{"formula": "BaAgFeF7", "sg": "Cc", "xc": "r2SCAN+U", "C11 [GPa]": 101, "C12 [GPa]": 28.5, "C13 [GPa]": 26.6, "C22 [GPa]": 70.2, "C23 [GPa]": 42.7, "C33 [GPa]": 51.8}
{"formula": "triclinic SrMgNiP₂O₈", "sg": "P1̄", "xc": "r2SCAN+U", "C45 [GPa]": -0.5, "C46 [GPa]": -0.3, "C56 [GPa]": 7.4}